[r2SCAN meta-GGA] LiSbSe2 [Cm]: cell volume (Z = 2) = 195.4 Å³